DFT results

* Y3AlN (Pm-3m): PET-OMAD-S (machine-learned potential) lowest optical-branch frequency at the BZ center (negative for an imaginary mode) 135.6 cm^-1, orientation-averaged linear thermal expansion coefficient αL(300 K) 8.933 ×10⁻⁶ K⁻¹, average Grüneisen parameter at room temperature 1.338, Cp(300 K) 113.90 J/(mol K), 298.15 K entropy 147.05 J/(mol K)
* Mg2Ni3Si (P6_3/mmc): r2SCAN energy above the ground-state hull 11 meV atom⁻¹, atomization energy per atom 4.11 eV/atom, total density of states (TDOS) at EF 0.42 per eV per atom, γ_band 5.94 mJ/(mol K²), mass density 5.43 g/cm3
* La8Sb3Te4S (R-3m): r2SCAN+rVV10 energy above the ground-state hull 27 meV atom⁻¹, atomization energy per atom 5.26 eV/atom, total density of states (TDOS) at EF 0.47 per eV per atom, γ_band 17.6 mJ/(mol K²), mass density 6.33 g/cm3, E_form (SOC) -1.805 eV/atom
* Ni3SnN (Pm-3m), +1.5% biaxial strain in the (111) plane: PBEsol+DMFT electronic heat capacity coefficient 11.330 mJ/(mol K²)
* Zr3NbZn4 (P4/mmm): r2SCAN energy above the ground-state hull 87 meV atom⁻¹, atomization energy per atom 3.90 eV/atom, total density of states (TDOS) at EF 0.31 per eV per atom, γ_band 5.92 mJ/(mol K²), mass density 7.34 g/cm3
* Pd5Cu2Ag2 (P-1): r2SCAN energy above the ground-state hull 44 meV atom⁻¹, atomization energy per atom 3.83 eV/atom, total density of states (TDOS) at EF 0.60 per eV per atom, γ_band 12.78 mJ/(mol K²), mass density 10.96 g/cm3
* HfIr3 (Pm-3m): PET-OMAD-S (machine-learned potential) orientation-averaged linear thermal expansion coefficient αL(300 K) 7.348 ×10⁻⁶ K⁻¹, average Grüneisen parameter at room temperature 2.274, Cp(300 K) 97.56 J/(mol K), 298.15 K entropy 146.60 J/(mol K)
* CoPt3Cu2 (Pmm2): PBEsol+DMFT electronic heat capacity coefficient 64.98 mJ/(mol K²)